crystal	symmetry	theory	CBM effective mass [m_e]
SrMnS$_2$	Cmcm	r2SCAN meta-GGA	0.95